Task: estimate the PBEsol0 result for GaInPAs (I-4m2) (remark: doubtful: it includes the strain energy of another functional's geometry).
Answer: configurational energy (Pmm2 ordering taken as zero) 11.01 meV per atom

Task: estimate the rev-vdW-DF2 result for SiSSe (I-4m2).
Answer: configurational energy (Pmm2 ordering taken as zero) 1.330 meV per atom